{"formula": "CoBr2 (cobaltous bromide)", "sg": "P-3m1, #164", "case": "bands: r2scan", "xc": "constrained RPA (on r2SCAN's bands without spin)", "Hubbard parameter U of the frontier d bands in the constrained random-phase approximation [eV]": 4.4, "cRPA Hund's coupling J for the frontier d bands [eV]": 0.55, "U_cRPA/W for the frontier d states": 2.13, "energy cost of moving an electron between two ions divided by the hopping broadening of its orbitals": 5.50}